Compound & Space group & Case & Functional & Remark & Result \\
\hline
cation-ordered orthorhombic zinc titanium nitride & - & - & r²SCAN & - & linear pressure coefficient of E_g 1.4 meV/GPa; calculated hydrostatic deformation potential of the gap (dE_g/dlnV) -0.23 eV; calculated slope of the minimum direct gap vs. ln(V/V_0) -0.92 eV; bulk modulus B 170 GPa \\
Rb(HF)(H2PO4) & Pna21 & - & r2SCAN + SOC & - & bandgap (r2SCAN, SOC included) 6.46 eV \\
Pm-3m NiAl(110) on Im-3 IrAs3(110) & - & - & r2SCAN+rVV10 with HSE06 band edges & this method failed a lab check: a barrier's change between two metals on one substrate & n-type barrier height 1.04 eV; p-type barrier height -0.31 eV \\
Pd3Pt3Ga2 & Pmmm & - & r²SCAN & - & real permittivity ε′ at 633 nm 1.6; imaginary part of the dielectric constant at a wavelength of 633 nm 39 \\
CsCr(AsO4)2 & C2/m & - & r2SCAN+U shifted to the HSE06 gap & - & long-wavelength limit of the optical refractive index n_∞ 2.37; high-frequency dielectric constant 5.60; refractive index n (λ = 589 nm) 2.06; static electronic birefringence 0.250; birefringence (λ = 589 nm) 1.186; optical absorption edge at 1 μm⁻¹ (direct transitions only) 1.33 eV \\
CaY2Te4 & P2/m & T/K = 300 & r2SCAN+rVV10 & - & median phonon group velocity (heat-carrying modes, κ_max direction) 1.2 km s⁻¹; median lifetime of heat-carrying phonons along the direction of highest thermal conductivity 18 ps \\
Rh2Sb & Pnma & - & PBEsol + SOC & - & highest phonon energy ħω_max 30 meV \\
K2Ca4USi4O16 & P-1 & - & HSE & - & calculated band gap E_g 4.01 eV \\
CuNb2S5O & P1 & - & PBEsol+DMFT & - & largest lasting magnetic moment of any d shell in the paramagnetic regime 0.063 Bohr magnetons; largest equal-time local magnetic moment of any d shell 1.603 Bohr magnetons; m*/m_band 1.009 \\
ordered AlSb0.125As0.875 & F-43m & carbon-on-arsenic substitution, 24g (0.5, 0.25, 0.25), in the defect's most favourable growth limit & r2SCAN with HSE06 band edges & - & formation energy ΔE_f with the Fermi level at the center of the bandgap 1.24 eV \\
Sr2Ag(PO4)2 & C2/m & - & r²SCAN & - & magnetic transition temperature from mean-field theory (MFT) 175 K; T_CW -182 K; total magnon bandwidth W_mag 92 meV; fastest spin-wave speed 73 km s⁻¹ \\
ordered Ga0.5Al0.5Sb & P-4m2 & - & r2SCAN+rVV10 & - & sum of the elastic compliance constants s11 and s12 at 0 K 11.1 1/TPa; compliance coefficient S13 (0 K) -5.17 1/TPa; compliance coefficient S33 (0 K) 16.3 1/TPa \\
TlHg2MnCl8 & P-1 & - & r2SCAN+U+rVV10 shifted to the HSE06 gap & - & long-wavelength limit of the optical refractive index n_∞ 2.06; high-frequency dielectric constant 4.25; refractive index n (λ = 589 nm) 2.20; static electronic birefringence 0.191; birefringence (λ = 589 nm) 0.275; optical absorption edge at 1 μm⁻¹ (direct transitions only) 2.32 eV \\
BaCoP & Cmce & - & r²SCAN & - & mean atomic volume 22.5 Å³/atom \\
perovskite bismuth indate & Pna21 & - & r²SCAN & signs depend on the cell's orientation & second-order nonlinear coefficient d33 -9.79 pm/V; second-order nonlinear coefficient d31 -1.84 pm/V; second-order nonlinear coefficient d32 -0.24 pm/V \\
MgHgGe2P4 & I-4 & - & HSE & - & enthalpy of formation -0.20 eV per atom \\